Simulation summary

r²SCAN+U+rVV10 predicts that triclinic TlMoH2Br8 (P-1, No. 2) has a field gradient Vzz (H) of 1.59 ×10²¹ V/m², a field gradient's asymmetry (H) of 0.03, a quadrupole coupling size (H) of 0.110 MHz and a highest NQR line (H) of 0.083 MHz.
r²SCAN+rVV10 gives orthorhombic SiAs (Cmc21, No. 36) a volume of 23 Å³/atom.